| crystal | symmetry | theory | result |
|---|---|---|---|
| Ba<sub>3</sub>GeS<sub>5</sub> | No. 140 | r2SCAN+rVV10 | hole mass (in the ab plane) 1.1 m_e; hole mass (along c) 0.51 m_e |
| ordered Rb<sub>0.5</sub>Li<sub>0.5</sub>GaBr<sub>4</sub> | No. 148 | r2SCAN+rVV10 | hole mass (in the ab plane) 5.0 m_e; hole mass (along c) 7.6 m_e |
| NH<sub>4</sub>Be<sub>2</sub>(BO<sub>3</sub>)F<sub>2</sub> | No. 146 | r2SCAN+rVV10 | hole mass (in the ab plane) 2.6 m_e |
| SrCa<sub>4</sub>Co<sub>2</sub>N<sub>4</sub> | No. 130 | DFT (r2SCAN) | hole mass (along c) 46 m_e |
| NaTl<sub>3</sub>Np<sub>2</sub>Te<sub>6</sub> | No. 12 | r2SCAN+rVV10 | hole mass (at 4° from the normal to the ab plane) 0.60 m_e; hole mass (along b) 1.7 m_e; hole mass (at 4° from a) 2.0 m_e |
| La<sub>2</sub>PH<sub>2</sub>I | No. 164 | DFT (r2SCAN) | hole mass (in the ab plane) 0.32 m_e |
| Co<sub>2</sub>GeO<sub>3</sub> | No. 2 | r2SCAN+U | hole mass (at 21° from [11−1]) 0.93 m_e; hole mass (at 21° from [011]) 2.1 m_e; hole mass (at 7° from [101]) 4.5 m_e |
| MgAu<sub>2</sub>F<sub>8</sub> | No. 12 | r2SCAN+rVV10 | hole mass (along c) 1.6 m_e; hole mass (along b) 22 m_e |
| AgNb2F12 | P-1 | r2SCAN+rVV10 | hole mass (at 3° from a) 12 m_e |
| TlLaCr2O8 | P4/nnc | DFT (r2SCAN) | hole mass (in the ab plane) 4.4 m_e; hole mass (along c) 2.7 m_e |
| PuI<sub>2</sub>F | No. 160 | r2SCAN+rVV10 | hole mass (in the ab plane) 3.8 m_e; hole mass (along c) 12 m_e |
| Al<sub>2</sub>WO<sub>6</sub> | No. 162 | DFT (r2SCAN) | hole mass (in the ab plane) 2.8 m_e; hole mass (along c) 0.40 m_e |
| Rb<sub>2</sub>CuPu<sub>3</sub>O<sub>12</sub> | No. 2 | DFT (r2SCAN) | hole mass (at 11° from the normal to the bc plane) 2.4 m_e; hole mass (at 18° from the normal to the ab plane) 12 m_e; hole mass (at 12° from b) 14 m_e |
| TlCrGe<sub>2</sub>Cl<sub>8</sub> | No. 147 | r2SCAN+U+rVV10 | hole mass (in the ab plane) 4.1 m_e; hole mass (along c) 4.0 m_e |
| C<sub>13</sub>H<sub>13</sub>N<sub>5</sub>O | No. 2 | r2SCAN+rVV10 | hole mass (at 26° from a) 5.4 m_e; hole mass (at 22° from b) 7.8 m_e; hole mass (at 21° from [1−11]) 18 m_e |
| KAuPSe<sub>2</sub>S | No. 12 | r2SCAN+rVV10 | hole mass (along b) 0.42 m_e; hole mass (at 10° from the normal to the ab plane) 1.5 m_e; hole mass (at 10° from a) 1.8 m_e |
| RbBaYCl<sub>6</sub> | No. 163 | r2SCAN+rVV10 | hole mass (in the ab plane) 11 m_e; hole mass (along c) 2.4 m_e |
| baddeleyite-type ScOF | - | DFT (r2SCAN) | hole mass (along c) 0.78 m_e; hole mass (along b) 2.7 m_e |
| KTlMnBr4 | P21/m | r2SCAN+U+rVV10 | hole mass (along b) 7.4 m_e; hole mass (at 19° from [10−1]) 12 m_e; hole mass (at 8° from [101]) 22 m_e |
| RbTbP<sub>4</sub>O<sub>12</sub> | No. 14 | DFT (r2SCAN) | hole mass (at 7° from a) 21 m_e; hole mass (along b) 34 m_e |
| SrSnS<sub>2</sub> | No. 31 | r2SCAN+rVV10 | hole mass (along c) 0.15 m_e; hole mass (along a) 0.23 m_e; hole mass (along b) 4.1 m_e |
| Rb<sub>2</sub>TlF<sub>3</sub> | No. 12 | DFT (r2SCAN) | hole mass (at 4° from a) 2.8 m_e; hole mass (along b) 3.2 m_e; hole mass (at 4° from the normal to the ab plane) 28 m_e |
| Li2Sr2PuN4 | C2/m | DFT (r2SCAN) | hole mass (along b) 0.40 m_e; hole mass (at 27° from [101]) 44 m_e |
| Li<sub>2</sub>CN<sub>2</sub> | No. 139 | DFT (r2SCAN) | hole mass (in the ab plane) 2.9 m_e; hole mass (along c) 0.62 m_e |
| Ba<sub>2</sub>Cu<sub>2</sub>HfSe<sub>5</sub> | No. 12 | r2SCAN+rVV10 | hole mass (along b) 0.35 m_e; hole mass (at 17° from [10−1]) 1.0 m_e; hole mass (at 7° from [101]) 1.2 m_e |
| PoO(SeO<sub>3</sub>) | No. 46 | DFT (r2SCAN) | hole mass (along a) 1.0 m_e; hole mass (along c) 2.0 m_e; hole mass (along b) 9.4 m_e |
| Sr<sub>5</sub>O(AsO<sub>4</sub>)<sub>3</sub> | No. 176 | DFT (r2SCAN) | hole mass (in the ab plane) 4.2 m_e |
| RbTlFeCl<sub>4</sub> | No. 2 | r2SCAN+U+rVV10 | hole mass (at 21° from [111]) 44 m_e |
| NaTlZrCl6 | P-31c | r2SCAN+rVV10 | hole mass (in the ab plane) 0.88 m_e; hole mass (along c) 0.83 m_e |
| chalcopyrite Ga<sub>0.5</sub>Al<sub>0.5</sub>As | - | DFT (r2SCAN) | hole mass (in the ab plane) 0.45 m_e; hole mass (along c) 0.45 m_e |
| BaCo<sub>2</sub>V<sub>2</sub>O<sub>8</sub> | No. 148 | r2SCAN+U | hole mass (in the ab plane) 3.5 m_e |
| V<sub>4</sub>O<sub>7</sub>F<sub>5</sub> | No. 1 | r2SCAN+U | hole mass (at 10° from b) 17 m_e |